Formula & Symmetry & Case & measured & Theory & Remark & Result \\
\hline
C22I14 & C2/m & - & - & rVV10 & - & formation enthalpy 0.26 eV atom⁻¹ \\
triclinic Au5Ga2Bi2 & P-1, no. 2 & - & - & r2SCAN & - & DOS at the Fermi level (SOC included) 0.42 per eV per atom \\
tetragonal Fe4Ag5 & I4/mmm, no. 139 & - & - & EAM (force field) & - & lowest optical phonon frequency at Γ (imaginary shown as negative) 88.68 cm^-1 \\
orthorhombic ZnAlPO & Pca21, no. 29 & - & - & PBEsol+D3 & - & calculated VBM–CBM gap 1.25 eV \\
Cr2F5 & C2/c & neutral F vacancy, site 8f at 0.13 0.22 0.68, F-rich & - & r2SCAN+U & - & change in net magnetisation 1 Bohr magnetons \\
rutile titanium dioxide & P42/mnm, no. 136 & Ti self-interstitial & - & r2SCAN with HSE06 band edges & further charges may be stable & E(4+/3+) - E_VBM 2.72 eV; E_CBM - E(4+/3+) 0.66 eV; E(3+/2+) - E_VBM 2.79 eV; E_CBM - E(3+/2+) 0.60 eV \\
tetragonal La2MgGa7 & P-4m2, no. 115 & (001) surface plane, outermost layer a half layer of Ga, subsurface La & - & r2SCAN & - & WF 3.85 eV \\
tetragonal In4GeTe5 & I4/m, no. 87 & - & - & r2SCAN+rVV10 & - & second-largest principal plasma energy ħω_p as a fraction of the largest 0.93; solar absorption efficiency of a flat surface 40 %; T_vis (daylight, 10 nm thick film) 18 %; −ε1/ε2 at 633 nm 0.00; R at 633 nm 44 %; reflectivity difference ΔR between polarisations at λ = 633 nm 7 points \\
4H-SnS2 & P63mc & - & SnS2 (CdI2 type, P-3m1): formation enthalpy = -0.511 eV/atom & r2SCAN+rVV10 & - & formation enthalpy -0.52 eV atom⁻¹ \\
SrCaCr(PO4)2 & P-1 & - & - & r2SCAN+U & without LO-TO splitting & maximum zone-center phonon frequency (no LO-TO splitting) 1161 cm^-1 \\
zinc-blende gallium arsenide & - & interstitial Au (Au_i) diffusion, singly positive & - & HSE06 & - & E_mig for 3D diffusion 0.21 eV \\
monoclinic Na2Au2ThTe4 & C2/m, no. 12 & - & - & r2SCAN+rVV10 & - & main component Vzz of the EFG tensor at Na 0.26 ×10²¹ V/m²; Na quadrupolar asymmetry parameter ηQ 0.10; magnitude of e²qQ/h at the Na site 0.664 MHz; highest ν_NQR(Na) 0.332 MHz; main component Vzz of the EFG tensor at Th 13.6 ×10²¹ V/m²; Th quadrupolar asymmetry parameter ηQ 0.74 \\
YAg (100) on a PrScO3 (101) substrate & - & - & - & r2SCAN+rVV10 & this method failed a lab check: work of separation & separation work 1.98 J m⁻² \\
triclinic C15H12N4S & P-1, no. 2 & - & - & r2SCAN+rVV10 & - & E_hull 272 meV atom⁻¹; cohesive energy per atom 5.11 eV atom⁻¹; crystal density 1.39 g/cm3 \\
amorphous hafnium tantalum magnesium aluminum oxide (Hf0.49Ta0.23Mg0.17Al0.11O1.89) & - & - & - & r2SCAN+rVV10 & a learned potential made the glass; this method failed its lab check; its conductivities tend to be low & Allen-Feldman thermal conductivity at 600 K 0.955 W/m-K \\
triclinic CNTSe & P1, no. 1 & - & - & r2SCAN & - & hole mass 9° off [110] 0.80 m_e; hole effective mass mh* at 15° from the (001) normal 2.5 m_e; hole mass 17° off [1−10] 2.9 m_e \\